DFT results

## MnZnSi (space group P4/nmm)
optB88-vdW results
remark: not the ground state
magnetic moment per formula unit: 1.70 μB

## Ca5Pd2Ge (space group I4/mcm)
DFT-r2SCAN results
remark: the magnetic order is undecided
magnetic moment per formula unit: 0.52 μB

## EuIrGe2 (space group R-3m)
PBEsol+SOC results
remark: another spin order may be lower
magnetic moment per formula unit: 6.62 μB

## Sc2ZrNi2 (space group R-3)
DFT-r2SCAN results
magnetic moment per formula unit: 0.00 μB

## UFe2Ge2 (space group I4/mmm)
DFT-r2SCAN results
magnetic moment per formula unit: 2.48 μB

## ZnAs (space group F-43m)
r²SCAN+rVV10 results
magnetic moment per formula unit: 0.00 μB

## Ca9In10Si12O48 (space group F222)
DFT-r2SCAN results
magnetic moment per formula unit: 0.00 μB

## Y4ON3 (space group I4/mmm)
DFT-r2SCAN results
magnetic moment per formula unit: 0.00 μB

## LiMg2BTe4 (space group I-42m)
B3LYP results
magnetic moment per formula unit: 0.00 μB

## HBO2 (space group P32)
r²SCAN+rVV10 results
magnetic moment per formula unit: 0.00 μB

## CaFeO2Br (space group P4mm)
r²SCAN+rVV10 results
magnetic moment per formula unit: 0.00 μB

## Ga4Sb3As (space group I-42m)
r²SCAN+rVV10 results
magnetic moment per formula unit: 0.00 μB

## Fe2Pd (space group I4/mmm)
BLYP results
magnetic moment per formula unit: 5.72 μB

## TaFeC (space group P4/mmm)
DFT-r2SCAN results
magnetic moment per formula unit: 0.00 μB

## VS (space group P6_3/mmc)
DFT-r2SCAN results
magnetic moment per formula unit: 0.00 μB

## YRuSi (space group P4/nmm)
DFT-r2SCAN results
magnetic moment per formula unit: 0.00 μB

## Ca2PbSnSe4 (space group Imm2)
r²SCAN+rVV10 results
magnetic moment per formula unit: 0.00 μB

## Y3Sc3IrSi2 (space group P-62m)
DFT-r2SCAN results
magnetic moment per formula unit: 1.36 μB

## V3Al (space group P4/mmm)
DFT-r2SCAN results
magnetic moment per formula unit: 0.00 μB

## Gd4Co7Ge6 (space group Im-3m)
PBE+U results
remark: another spin order may be lower
magnetic moment per formula unit: 28.98 μB

## Ba2SrO2(O2) (space group P4/nmm)
DFT-r2SCAN results
magnetic moment per formula unit: 0.00 μB

## LiMgPdSn-type MnFeCoGa
PBEsol+SOC results
remark: other calculations of this phase find no net moment
magnetic moment per formula unit: 3.05 μB

## SrScZrN3 (space group C2/c)
DFT-r2SCAN results
magnetic moment per formula unit: 0.00 μB

## BaTe3O9 (space group Pnma)
DFT-HSE06 results
magnetic moment per formula unit: 0.00 μB

## HfVO4 (space group P4/nmm)
PBEsol+SOC results
remark: another spin order may be lower
magnetic moment per formula unit: 1.00 μB

## TiMn2Fe4Al4Si2 (space group Immm)
DFT-r2SCAN results
magnetic moment per formula unit: 11.76 μB

## InMn4NiSe8 (space group F-43m)
DFT (LDA) results
remark: another spin order may be lower
magnetic moment per formula unit: 14.28 μB

## PtNO2F6 (space group Cmmm)
DFT (LDA) results
magnetic moment per formula unit: 0.97 μB

## CsHfIO6 (space group P2/c)
r²SCAN+rVV10 results
magnetic moment per formula unit: 0.00 μB

## NaNiCr(PO4)2 (space group Cm)
r²SCAN+U results
magnetic moment per formula unit: 0.00 μB

## Fr2K4Co2O5 (space group P4_2/mnm)
r²SCAN+rVV10 results
magnetic moment per formula unit: 0.00 μB

## Ca2Hf7O16 (space group R-3)
DFT-r2SCAN results
magnetic moment per formula unit: 0.00 μB